Simulation summary

Q: What does r2SCAN give for P in dilute solid solution in ScAg2Al [Fm-3m, No. 225] (remark: it replaces Ag; with a chemical potential of -0.07 eV for the replaced atom)?
A: The solution enthalpy referenced to the pure solute element is -0.68 eV.

Q: What does r2SCAN with spin–orbit coupling give for La3Co2Zn4 [C2/m, No. 12]?
A: The Co orbital magnetic moment (spin quantization axis along [−0.19 0 1]) is 0.085 μ_B.

Task: estimate the r2SCAN result for HfTi2NiPd3As4 [Pm, No. 6] (remark: metallic, and in good metals electrons carry most of the heat).
Answer: K/G 2.53, compressional wave velocity 4.95 km s⁻¹, transverse sound velocity 2.52 km s⁻¹, mean sound velocity v_m 2.83 km s⁻¹, T_Debye 330 K and minimum lattice contribution to the thermal conductivity 0.86 W/(m K)

Task: estimate the r2SCAN+rVV10 result for SrMg2Br6 [P-31m].
Answer: energy above the convex hull 33 meV per atom, cohesive energy of the solid 3.52 eV per atom and crystal density 3.83 g cm⁻³